Simulation summary

Calculations on Sc₄YAl₃N₈ (scandium yttrium aluminum nitride) in R3m with PET-MAD-S 1.6 (machine-learned potential) yield a unit cell volume (hexagonal axes, 48 atoms) of 505.4 Å³.
Calculations on MnAlB (manganese aluminum boride) in C2/m with HISS yield a cell volume V of 119.5 Å³ and a number of atoms in the cell of 12.